Calculated properties

crystal  space group  theory  result
orthorhombic MgIrCu  Imma, No. 74  r²SCAN  volume of the unit cell (12 atoms) 180.4 Å³
alpha-GeTe  R3m, No. 160  r2SCAN+rVV10  volume of the unit cell (hexagonal axes, Z = 3) 163.0 Å³
tetragonal In5AsSb4  I-4m2, No. 119  r²SCAN  volume of the unit cell 677.4 Å³; number of atoms in the cell 20; volume per atom 33.87 Å³
hexagonal GaP  P-6m2, No. 187  rSCAN  volume of the unit cell (2 atoms) 34.86 Å³